## PbSnBa2O6 [I4/m, tetragonal]
PBEsol results
volume of the conventional unit cell: 296.4 Å³
number of atoms in the cell: 20
volume per atom: 14.82 Å³

## InBAsSb [Pmm2, orthorhombic]
r2SCAN results
volume of the conventional unit cell: 91.41 Å³
number of atoms in the cell: 4
volume per atom: 22.85 Å³

## Co2AgAl [P-6m2]
r2SCAN results
volume of the conventional unit cell: 53.36 Å³
number of atoms in the cell: 4

## Ag5K3F8 [Amm2, orthorhombic]
PET-MAD-S 1.6 (machine-learned potential) results
volume of the conventional unit cell (Z = 2): 508.3 Å³

## RaBa3F8 [Pm-3m, cubic]
r²SCAN-L results
volume of the conventional unit cell: 240.8 Å³
number of atoms in the cell: 12
volume per atom: 20.07 Å³

## Au2PdO4 [Cmmm, orthorhombic]
r2SCAN results
volume of the conventional unit cell (Z = 2): 209.3 Å³
volume per atom: 14.95 Å³

## cubic perovskite ZnRbF3
SevenNet-l3i5 (machine-learned potential) results
volume of the conventional unit cell: 73.30 Å³
number of formula units Z: 1

## In2LiAgSe4 [I-4, tetragonal]
r2SCAN results
volume of the conventional unit cell: 435.3 Å³
number of atoms in the cell: 16

## ZnNiPdCa2 [Imm2, orthorhombic]
LDA results
volume of the conventional unit cell: 187.8 Å³
number of formula units Z: 2
volume per atom: 18.78 Å³

## AlLa [Cmcm, orthorhombic]
BEEF-vdW results
volume of the conventional unit cell (16 atoms): 425.9 Å³

## Zr6Co2Ni [Immm]
r2SCAN results
volume of the conventional unit cell: 679.7 Å³
number of formula units Z: 4

## TcH6F12 [R-3]
r²SCAN+rVV10 results
volume of the conventional unit cell (hexagonal axes): 607.1 Å³
number of formula units Z: 3
volume per atom: 10.65 Å³